Simulation summary

Task: estimate the DFT-PBEsol result for Ni7Pb (space group Fm-3m, #225).
Answer: volume of the conventional unit cell (Z = 4) 378.7 Å³

Task: estimate the DFT-PBE result for YIn3N4 (space group Cmmm, #65).
Answer: volume of the conventional unit cell 215.7 Å³, number of formula units Z 2 and volume per atom 13.48 Å³

Task: estimate the r2SCAN+rVV10 result for LiSi5S (space group P-3m1, #164).
Answer: volume of the conventional unit cell 269.6 Å³ and number of atoms in the cell 14

Task: estimate the r2SCAN+rVV10 result for LuBiCl6 (space group C2, #5).
Answer: volume of the conventional unit cell (16 atoms) 474.1 Å³